Formula & Symmetry & Theory & Result \\
\hline
InI & Cmcm & SCAN & cell volume (8 atoms) 303.5 Å³ \\
rhombohedral Hg2Cd3SSe4 & R3m, No. 160 & Stillinger-Weber (force field) & unit-cell volume (hexagonal axes) 818.2 Å³; number of formula units Z 3 \\
monoclinic AlGa3In2AsP5 & Cm, No. 8 & PBEsol & unit cell volume 532.4 Å³; number of atoms in the cell 24; volume per atom 22.18 Å³ \\
rhombohedral SbAsI6 & R3, No. 146 & r²SCAN+rVV10 & unit cell volume (hexagonal axes, Z = 3) 940.1 Å³ \\